Calculated properties

Sr2GdO4 (Pbam), Gd and Sr on each other's sites, charge: 0
functional: DFT-r2SCAN
formation energy of a pair of neighbouring anti-site defects: 0.81 eV

Na₂SrMnV₂O₈ (No. 14)
functional: DFT-HSE06
calculated band-gap energy: 3.35 eV

LiTlSrBr4 (P21/m)
functional: r²SCAN+rVV10
me*[010]: 0.61 m0
conduction-band effective mass along c: 0.68 m0
me* (⊥ bc): 3.1 m0

Ba₂MgAg₃Zn₄ (No. 115)
functional: DFT-r2SCAN
intensity reflection coefficient at 450 nm: 61 %
intensity reflection coefficient at 550 nm: 68 %
intensity reflection coefficient at 633 nm: 76 %
intensity reflection coefficient at 650 nm: 77 %

ordered In₀.₂₅Ga₁.₇₅O₃ (No. 2), gallium vacancy, site 2i at 0.16 0.67 0.05, in the growth that favours it most
functional: r²SCAN with HSE06 band edges
formation energy (charge -3, Fermi level at VBM): 11.80 eV

Sr₂NiPd₃As₄ (No. 115)
functional: DFT-r2SCAN
orbital-resolved DOS at EF for Sr 4d (eV⁻¹ per Sr atom): 0.35
orbital-resolved DOS at EF for Ni 3d (eV⁻¹ per Ni atom): 1.07
orbital-resolved DOS at EF for Pd 4d (eV⁻¹ per Pd atom): 0.34
orbital-resolved DOS at EF for As 4s (eV⁻¹ per As atom): 0.048
orbital-resolved DOS at EF for As 4p (eV⁻¹ per As atom): 0.51

Ca₂Ni₄AgBi₃ (No. 115)
functional: DFT-HSE06
density of states N(E) averaged over approximately EF ± 0.2 eV: 0.411 states/eV per atom

diopside (CaMgSi₂O₆), interstitial hydrogen, in the growth that favours it most
functional: r²SCAN with HSE06 band edges
formation energy (charge +1, Fermi level at VBM): -2.03 eV
formation energy (charge 0, Fermi level at VBM): 3.59 eV
formation energy (charge -1, Fermi level at VBM): 7.43 eV

YMgIn₂ (No. 123)
functional: DFT-r2SCAN
average Bader charge of Y: 1.38 e
average Bader charge of Mg: 1.31 e
average Bader charge of In: -1.35 e

SnHgS₂ (No. 156)
functional: DFT-r2SCAN
remark: doubtful: it relaxed to a cell whose proportions differ from the given one's by over 8%
harmonic mean of the directional hole effective masses: 0.568 m0

LiAsF₆·3H₂O (No. 186)
functional: r²SCAN+rVV10
enthalpy of formation: -1.81 eV atom⁻¹

Mn₂HfTe₄ (No. 12)
functional: r²SCAN+rVV10
calculated direct band gap: 0.12 eV
calculated fundamental gap including spin–orbit effects: 0.00 eV

AuAgGe4P4 (P2/c)
functional: DFT-HSE06
calculated band-gap energy: 0.00 eV

Ca4Se3S (P4/mmm)
functional: r²SCAN+rVV10 shifted to the HSE06 gap
direct absorption onset at α = 1 μm⁻¹: 3.93 eV
calculated excess of the optical onset over the energy gap: 0.92 eV
direct absorption onset at α = 10 μm⁻¹: 4.07 eV
direct contribution to the absorption coefficient at 589 nm: 0.00 per μm
ideal solar cell efficiency for a 0.5 μm thick absorber with direct absorption only: 0.4 %

SrPt₅Ge₂ (No. 71)
functional: DFT-r2SCAN
elastic modulus c11: 205 GPa
elastic modulus c12: 114 GPa
elastic modulus c13: 118 GPa
elastic modulus c22: 330 GPa
elastic modulus c23: 119 GPa
elastic modulus c33: 219 GPa

CuGa₂(SeO₃)₄ (No. 14)
functional: r²SCAN+U+rVV10
energy above hull (E_hull): 0.0 meV atom⁻¹
density ρ: 4.61 g cm⁻³

EuI₂ (No. 14)
functional: DFT-HSE06
calculated band-gap energy: 3.47 eV

CaScZn₄ (No. 47)
functional: DFT-r2SCAN
per-atom electron population of the occupied Sc(3d) states: 2.2
centroid of the occupied Sc 3d PDOS (EF = 0): -1.54 eV
per-atom electron population of the occupied Zn(3d) states: 10
centroid of the occupied Zn 3d PDOS (EF = 0): -7.26 eV

AgTiO₃ (No. 2)
functional: DFT-r2SCAN
elastic modulus c44: 42.7 GPa
elastic modulus c55: 56.4 GPa
elastic modulus c66: 41.1 GPa
elastic modulus c14: 17.4 GPa
elastic modulus c15: -4.1 GPa
elastic modulus c16: -13.6 GPa

Y2CuZn4Al3 (P-4m2)
functional: DFT-r2SCAN
resistivity–mean free path product along the worst axis: 16.6 ×10⁻¹⁶ Ω m²

TaCo₆Ga₅ (No. 65)
functional: DFT-r2SCAN
enthalpy of formation: -0.23 eV atom⁻¹

Fm-3m NiSi2(110) on Pnma YScO3(100)
functional: r²SCAN+rVV10
d_min (film–substrate): 1.72 Å
interface dipole (ID): 1.92 eV

β-Mg₂Si
functional: DFT-r2SCAN
elastic shear modulus: 51 GPa
elastic modulus: 119 GPa
experimental value: shear modulus 47.6 GPa (Voigt average from measured stiffnesses), Young's modulus 117.7 GPa

Y₂AsTe (No. 166)
functional: DFT (LDA)
remark: doubtful
density of states N(E) averaged over approximately EF ± 0.2 eV: 0.362 states/eV per atom
average Fermi velocity: 6.368 10⁵ m/s